We ran r2SCAN on Gd2Ba2Si4O13 (No. 15) and found that its E_above_hull is 0.0 meV atom⁻¹, its E_coh is 6.60 eV atom⁻¹ and its density is 5.25 g/cm^3.

When Ga6Zr10N (No. 162) is calculated with r2SCAN, the resistivity ρ_a at T = 300 K is 270 μΩ-cm and the resistivity parallel to c at 300 K is 100 μΩ-cm.

We ran r2SCAN on K2Ag4S3 (C2/m) and found that its shear modulus is 14.7 GPa, its modulus of elasticity is 39.0 GPa, its negative ratio of transverse to axial strain is 0.33, its density is 4.88 g/cm^3, its B is 37.6 GPa and its Ranganathan–Ostoja-Starzewski anisotropy index is 0.37.

We ran mBJ on YbRbSe2 (No. 166) (+1% (0001) biaxial strain) (remark: 4f levels left out) and found that its calculated direct band gap is 3.832 eV.

We ran r2SCAN on CuRuNi2 (No. 123) and found that its avg. Bader vol. (Ni) is 10.7 Å^3, its avg. Bader vol. (Ru) is 13.5 Å^3 and its avg. Bader vol. (Cu) is 11.2 Å^3.

We ran r2SCAN+rVV10 on Ba3Se2S (No. 71) and found that its shear modulus is 24.5 GPa, its modulus of elasticity is 61.6 GPa, its negative ratio of transverse to axial strain is 0.26, its density is 4.77 g/cm^3, its B is 42.4 GPa and its Ranganathan–Ostoja-Starzewski anisotropy index is 1.1.

When Ti3MoCu2 (P-3m1) is calculated with PBEsol, the ΔE_f is -0.10 eV atom⁻¹.

When VCdBiO5 (No. 33) is calculated with HSE06, the calculated band gap is 3.93 eV.